Formula & Space group & Theory & Result \\
\hline
orthorhombic AgCrVO5 & No. 31 & PBE+U & unit cell volume 215.7 Å³; number of formula units Z 2 \\
trigonal Zn2Al2S2Se3 & No. 164 & HSE06+D3 & volume of the unit cell (9 atoms) 191.1 Å³; volume per atom 21.23 Å³ \\
orthorhombic VWN2 & No. 25 & LAK & unit cell volume 38.36 Å³; number of formula units Z 1 \\
rhombohedral AgSbSn & No. 166 & DFT (PBEsol) & volume of the unit cell (hexagonal axes) 455.8 Å³; number of formula units Z 6 \\
La2CuSi & Fm-3m & MS0 & unit-cell volume (Z = 4) 394.9 Å³ \\
triclinic C24H16F4I2N2 & No. 2 & r2SCAN+rVV10 & conventional cell volume 526.1 Å³; number of atoms in the cell 48 \\
tetragonal CaAlSi & No. 109 & r2SCAN meta-GGA & unit cell volume (12 atoms) 264.2 Å³; volume per atom 22.02 Å³ \\
orthorhombic MgHgZnTe3 & No. 44 & r2SCAN meta-GGA & unit cell volume (12 atoms) 390.2 Å³ \\